First-principles data

According to DFT-PBEsol, Mg7S2Se3Te2 (R3m, no. 160) (under biaxial strain of +2% in the (0001) plane, other dimensions fixed) has an energy relative to the unstrained cell of 6.753 meV/atom and a mean in-plane stress, positive in tension of 1.929 GPa.
At the DFT-r2SCAN level, the Sr-Mg-Zn compound Sr2Mg6Zn (C2/m, no. 12) shows an absorption of a small sphere in water (400 to 700 nm) of 21 μm²/μm³ and an absorption of a small sphere in water (700 to 1350 nm) of 3.2 μm²/μm³.
At the DFT-r2SCAN level, the magnesium zinc oxide Mg3ZnO4 (R-3m, no. 166) shows a mean on site force constant (Mg) of 188 N/m, a mean on site force constant (Zn) of 145 N/m and a mean on site force constant (O) of 186 N/m.
At the r2SCAN+rVV10 level, CaGa4O7 (20-1)/tungsten diselenide (0001) shows a work of separation of 0.387 J/m², a shortest distance across of 2.93 Å and an interface dipole of 0.402 eV.